According to PET-OMAD-S+D3(BJ) (machine-learned potential), a two-dimensional structure of SnPtS2Se2 (P2/m) (number of layers: 2) has a cleaving energy of 0.72 J/m^2.
According to r2SCAN+D3(BJ), a two-dimensional structure of NaTiWO4 (P3m1) (number of layers: 2) has a cleaving energy of 0.66 J/m^2.